Formula	Space group	Case	Method	Result
AuCl	P42/ncm	-	r2SCAN+rVV10	effective mass of electrons 1.10 m_0
InS6Sc4	Cmcm	-	r2SCAN+rVV10	ρ_calc 3.62 g cm⁻³; decomposition energy (negative if stable) 107 meV atom⁻¹; cohesive energy 5.36 eV per atom; DOS at E_F 0.27 per eV per atom
ErMn2	P63/mmc	-	DFT (r2SCAN)	density of electronic states at ε_F 0.75 per eV per atom
As2Hf6Rh	P-62m	-	DFT (r2SCAN)	total DOS at the Fermi energy calculated with SOC 0.54 per eV per atom
SrYAu2Ga2	P-3m1	-	DFT (r2SCAN)	imaginary part of the interband dielectric function at 0.5 eV 23; imaginary part of the interband dielectric function at 0.75 eV 11; imaginary part of the interband dielectric function at 1 eV 14; imaginary part of the interband dielectric function at 1.25 eV 17; imaginary part of the interband dielectric function at 1.5 eV 25; imaginary part of the interband dielectric function at 2 eV 15
BCrMn	C2/m	-	DFT (r2SCAN)	elastic modulus c11 425 GPa; elastic modulus c12 55.4 GPa; elastic modulus c13 64.7 GPa; elastic modulus c22 314 GPa; elastic modulus c23 95.7 GPa; elastic modulus c33 427 GPa
CHoRu2Si(1 0 0) surface	Cmcm	CHoRu2Si-terminated, with CHoRu2Si beneath	DFT (r2SCAN)	vertical relaxation of surface holmium (negative towards the centre of the slab) -0.32 Å; vertical relaxation of surface ruthenium (negative towards the centre of the slab) -0.01 Å; vertical relaxation of surface silicon (negative towards the centre of the slab) 0.00 Å; vertical relaxation of surface carbon (negative towards the centre of the slab) 0.02 Å
La3Sn12Y	P4/mmm	-	DFT (r2SCAN)	number of 5s electrons per tin atom in filled states 1.5; Sn 5s-band center vs. E_F (occupied states) -7.09 eV; number of 5p electrons per tin atom in filled states 2.4; Sn 5p-band center vs. E_F (occupied states) -2.90 eV
MgTe2Zn	Pmc21	biaxial ε_∥ = -1.2%, (100) plane	vdW-DF-C09	volume per atom 31.0 Å³/atom
AlNi2	I4/mcm	-	DFT (r2SCAN)	heat of formation -0.20 eV per atom
B12Br12Cs2	R-3	-	r2SCAN+rVV10	DOS effective mass m_d* of the conduction band 0.77 m_0; CB effective density of states at 300 K 1.7e+19 cm^-3; energy separation to the next conduction band 0.37 eV; hole effective mass m_p* 20 m_0; hole DOS effective mass 6.3 m_0; effective density of states at the valence band edge at 300 K 3.9e+20 cm^-3
CaFe5O7	Cmcm	-	r2SCAN+U	largest sphere-integrated spin magnetisation 3.83 μ_B; ΔE (lowest non-altermagnetic order minus lowest altermagnetic order) -9.1 meV per magnetic atom